Compound; Symmetry; Case; Method; Remark; Result
Sr2MgPd3Ga4; P-4m2, tetragonal; -; DFT-r2SCAN; -; "bandwidth of hyperbolic dispersion 0.00 eV; mean interband ε″ (800–2500 nm) 35"
Ra3Bi2O6; I4/mmm, tetragonal; -; DFT-r2SCAN; -; "conduction-band density-of-states effective mass 2.2 m₀; N_c at 300 K 8e+19 per cm³; energy distance from the lowest conduction band to the next 1.03 eV; hole effective mass 0.26 m₀; m_h* (DOS) 0.77 m₀; N_v at 300 K 1.7e+19 per cm³"
K6NbP4; P63mc, hexagonal; -; r²SCAN+rVV10; -; "J_s 0.033 T; spin polarization at E_F -100 %"
Ag2CdSiTe2Se2; Fmm2, orthorhombic; -; r²SCAN+rVV10; -; formation energy from the elements -0.28 eV per atom
Y2Ni2Ga; Cmmm, orthorhombic; -; DFT-r2SCAN; -; "Bader volume averaged over Y sites 15.8 Å^3; Bader volume averaged over Ni sites 18.4 Å^3; Bader volume averaged over Ga sites 26.3 Å^3"
BiAs2S4; P1, triclinic; -; r²SCAN and r²SCAN+rVV10; signs depend on the cell's orientation; "electronic EO coefficient r22^el -1.55 pm/V; electronic EO coefficient r33^el -4.08 pm/V; electronic EO coefficient r42^el -1.32 pm/V; electronic EO coefficient r51^el -0.82 pm/V; electronic EO coefficient r11^el 0.59 pm/V; electronic EO coefficient r43^el 1.13 pm/V"
Tl(0001) on Cu2O(111) (cuprite structure); -; -; r²SCAN+rVV10; this method failed its lab check; "work of separation W_sep 1.15 J/m^2; min(W_sep, 2γ_metal) 0.94 J/m^2; contact angle (CA) 0 °"
MgRhGa2; Cmcm; -; DFT-r2SCAN; -; volume 15.8 Å3/atom
NaAlH2; Pm; -; DFT-HSE06; -; computed band gap E_g 1.25 eV
Ba4Ti3O10; Fmm2; (010) surface, ending in BaO over TiO2; DFT-r2SCAN; -; isotropic surface stress f (tensile positive) 1.3 N/m
AsBrF2; Pca21; -; DFT-HSE06; -; "computed min. direct gap 5.45 eV; computed E_g^SOC 5.22 eV"
La2PNSe4; P21, monoclinic; -; r²SCAN+rVV10; -; "theoretical density 5.63 g/cm^3; formation energy with respect to competing phases 96 meV per atom; cohesive energy of the solid 4.98 eV per atom"